First-principles data

K6Co2O5 (P42/mnm) | r²SCAN+rVV10 | net magnetic moment: 0.00 μB/formula unit
Ba2TiVO6 (P4/mmm, no. 123) | DFT (r2SCAN) | net magnetic moment: 1.0 μB/formula unit